Task: estimate the r2SCAN result for Sc2Se3 in R-3 (at 300 K).
Answer: upper cut-off frequency enclosing 50% of the integrated spectral thermal conductivity κ(ω) for 100 nm grains 61 cm^-1 and upper cut-off frequency enclosing 90% of the integrated spectral thermal conductivity κ(ω) for 100 nm grains 147 cm^-1

Q: What does r2SCAN give for GdNiSb in F-43m (at 600 K)?
A: The upper cut-off frequency enclosing 50% of the integrated spectral thermal conductivity κ(ω) for 100 nm grains is 81 cm^-1 and the upper cut-off frequency enclosing 90% of the integrated spectral thermal conductivity κ(ω) for 100 nm grains is 137 cm^-1.